Simulation summary

r2SCAN+rVV10 predicts that SrPoB2O6 (space group R-3) has a total spin moment per formula unit of 0.00 μB.
revTPSS predicts that ramsdellite-type titanium dioxide has a magnetic moment per formula unit of 0.00 μB.
r2SCAN+D4 gives RhTe3 (space group C2/m) a total spin moment of 0.00 μB/formula unit.
r²SCAN predicts that BaRhGe3 (space group I4mm) has a total magnetic moment per formula unit of 0.00 μB.
optPBE-vdW gives NiCoIr10 (space group I4/mmm) (remark: another spin order may be lower) a magnetic moment per formula unit of 1.97 μB.
r2SCAN+U gives Cr7O12 (space group P312) a magnetic moment of 12.00 μB per formula unit.
r²SCAN predicts that Rh4Mo3 (space group Cmcm) has a net moment per formula unit of 0.00 μB.
r²SCAN predicts that Ru2Ni8PrLa (space group Pmm2) (remark: 4f moments left out) has a total magnetic moment of 6.85 μB per formula unit.